When monoclinic Cu2SiS3 (space group #9) is calculated with DFT (LDA) (remark: doubtful: it includes the strain energy of another functional's geometry), the ΔEf is -0.53 eV/atom.
When La12Ni6In (space group #204) is calculated with DFT (r2SCAN), the unscreened Drude plasma frequency ħω_p is 2.17 eV, the energy of the lowest plasmon mode is 10.82 eV, the plasmonic FOM (−Re ε/Im ε) at 633 nm is 0.37, the solar-weighted absorptance of an optically thick sample is 37 %, the visible light transmittance of a 10 nm film is 27 % and the avg. Im ε_inter for λ from 800 to 2500 nm is 50.
When MnFe2AlC (space group #12) is calculated with DFT (r2SCAN), the Mn 3d contribution to N(EF) in states per eV per Mn atom is 0.43, the Fe 3d contribution to N(EF) in states per eV per Fe atom is 0.43, the Al 3p contribution to N(EF) in states per eV per Al atom is 0.13 and the C 2p contribution to N(EF) in states per eV per C atom is 0.054.
When PbSCl (space group C2/m) is calculated with r2SCAN+rVV10, the energy above hull (E_hull) is 36 meV atom⁻¹, the energy of cohesion is 3.42 eV/atom, the D_calc is 5.49 g/cm³ and the ΔHf (incl. SOC) is -0.831 eV/atom.